DFT results

According to r2SCAN+rVV10 with HSE06 band edges, Dy substituting for Sr in Sr₂ZnBiP (space group #11) (site 2e at 0.23 0.25 0.97) has a N_unpaired (excluding 4f, q = +1) of 0.00 and a N_unpaired (excluding 4f, q = 0) of 1.

According to r2SCAN with HSE06 band edges, interstitial Tm in Tm6UO12 (space group R-3) (remark: further charges may be stable) has a N_unpaired (excluding 4f, q = +3) of 0.00 and a N_unpaired (excluding 4f, q = +2) of 1.